Simulation summary

- triclinic RbCdSbBr3Cl3 (P1): r2SCAN meta-GGA elastic Debye temperature 118.5 K
- orthorhombic Ba3SrPBr5 (Imm2): MACE-MPA-0+D3(BJ) (machine-learned potential) elastic Debye temperature 171.6 K
- monoclinic Sc2CuPdAl2 (C2/m): DFT (PBEsol) elastic Debye temperature 451.1 K
- tetragonal RhPt2Sn (P4/mmm): DFT (PBEsol) elastic Debye temperature 323.1 K
- tetragonal Li4HfS4 (I-42m): WC elastic Debye temperature 246.8 K
- tetragonal TiNb3 (P4/mmm): r2SCAN meta-GGA elastic Debye temperature 269.2 K [measured: Ti0.25Nb0.75 (alloy, Im-3m): Debye temperature 254 K (calorimetric, low-temperature specific heat)]
- monoclinic BaGe3TeSe3 (Cm): PET-OMat-S (machine-learned potential) elastic Debye temperature 154.2 K
- rhombohedral BaLaScHfO6 (R3): DFT (PBEsol) elastic Debye temperature 361.5 K
- orthorhombic Ca2Ga2O5 (Fmmm): DFT (PBEsol) elastic Debye temperature 516.4 K
- monoclinic Ca2CoAu3 (C2/m): PET-OMat-S (machine-learned potential) elastic Debye temperature 173.6 K
- monoclinic VW2S4 (C2/m): MACE-MPA-0 (machine-learned potential) elastic Debye temperature 387.9 K
- Ag2ZnHfTe4 (I-42m): DFT (PBEsol) elastic Debye temperature 125.7 K
- rhombohedral SrLa2SnO6 (R-3): SG4 elastic Debye temperature 369.0 K
- rhombohedral Sc2GeC (R3m): DFT (PBEsol) elastic Debye temperature 501.0 K
- monoclinic Ba4Sr2N3H3 (C2/m): r2SCAN meta-GGA elastic Debye temperature 243.3 K
- orthorhombic LaYCu2Ga6 (Amm2): DFT (PBEsol) elastic Debye temperature 330.0 K
- LiAgCl2 (P-4m2): DFT (PBEsol) elastic Debye temperature 142.3 K
- monoclinic BaSrLa2Se6 (Cm): DFT (PBEsol) elastic Debye temperature 155.0 K
- rhombohedral Y2PdTe (R3m): DFT (PBEsol) elastic Debye temperature 243.1 K
- hexagonal Hf6SnBi2 (P-62c): PET-MAD-S 1.6 (machine-learned potential) elastic Debye temperature 219.7 K
- tetragonal RbSrAs (P4/nmm): DFT (PBEsol) elastic Debye temperature 142.7 K
- monoclinic BeMg3Te4 (Cm): PET-OMAD-S (machine-learned potential) elastic Debye temperature 203.2 K
- monoclinic Hg2Cu3 (C2/m): r2SCAN meta-GGA elastic Debye temperature 184.7 K
- tetragonal PbSiS4 (I-4): DFT (PBEsol) elastic Debye temperature 172.9 K